Calculated properties

Tl2SiF6 (thallium(I) hexafluorosilicate) (Fm-3m) / hybrid DFT (HSE06) (remark: relaxed again to a volume 11% larger than its try's) / bulk modulus K at the HSE06 level: 19 GPa / modulus of rigidity from HSE06: 5 GPa / Young's modulus calculated with HSE06: 14 GPa